Calculated properties

LiGaC₄N₄ (space group P4̄3m, cubic); AM05; cell volume V: 212.6 Å³; number of formula units Z: 1; volume per atom: 21.26 Å³
Ba₃NiP₂O₉ (space group P6₃/mmc, hexagonal); PBE+U; cell volume V: 368.1 Å³; number of formula units Z: 2
Sc2SbBi (space group P63/mmc); optB86b-vdW; cell volume V (8 atoms): 208.8 Å³
β-aluminium titanate; DFT-r2SCAN; cell volume V (32 atoms): 324.8 Å³